Simulation summary

compound, symmetry, system, theory, remark, calculated band gap [eV], measured
GeMn3Te, "P4/nmm, #129", -, HSE06, -, 0.9, -
AuC2Na, "P4/mmm, #123", -, HSE06, -, 1.8, -
Cu3Mg2P, "P6_3/mmc, #194", "(10-10) slab, slab thickness = 12.9 Å", HSE06, -, 0.0, -
Mo5Ta6W, "Immm, #71", -, HSE06, -, 0.0, -
CdNi4Sc, "F-43m, #216", -, SCAN, -, 0.0, -
CdF4RbTl, "I4mm, #107", -, HSE06, -, 5.3, -
MgSiN2, Pmc21, -, r2SCAN, -, 3.9, MgSiN2 (Pna21): band gap = 5.6 eV (X-ray emission and absorption)
CrWB8, P2/m, 1 + 1 superlattice, HSE06, -, 0.0, -
CoCu3, "P-6m2, #187", "(11-20) slab, slab thickness = 3.7 Å", HSE06, -, 0.0, -
AlCr2O6Sc, "R3, #146", -, M06, -, 4.4, -
BaHfSe3, "C222_1, #20", -, r2SCAN+rVV10, -, 0.0, -
AlBi4In3, "R3m, #160", fixed In3AlSb4 cell, LDA, -, 0.0, -
CrO7P2, "P2_1/c, #14", -, r2SCAN+U, -, 0.7, -
AuCu2I2Br2, Cmm2, -, HSE06, -, 0.0, -
CaCoSi, "P4/nmm, #129", -, HSEsol, -, 0.0, -
AuZr, "P4/nmm, #129", "(1 1 0) slab, slab thickness = 12.4 Å", HSE06, -, 0.0, -
Rb3Se2Te2V, "Fmm2, #42", -, HSE06, -, 1.7, -
GaInSb2, "Pmn2_1, #31", -, PBEsol, -, 0.0, "Ga0.5In0.5Sb (alloy, F-43m): band gap = 0.43 eV"
CaSr2, "R-3m, #166", -, HSE06, -, 0.0, -
HfNi3, P63/mmc, -, r2SCAN, -, 0.0, -
NbO5P, "Cc, #9", -, HSE06, -, 4.8, -
CaClFeO2, "C2/m, #12", "(1 0 0) slab, slab thickness = 18.7 Å", HSE03, not the ground state, 1.9, -
MoSe8W3, "P-6m2, #187", -, HSE06, -, 1.4, -
Ca2Cu(PO4)2, C2/m, -, HSE06, -, 4.2, -